Calculated properties

At the r²SCAN level, Ge2TiSiN4 in I-4 shows a unit-cell volume (16 atoms) of 211.3 Å³ and a volume per atom of 13.21 Å³.

According to PBE+D3, In in I4/mmm has a unit-cell volume (2 atoms) of 52.06 Å³.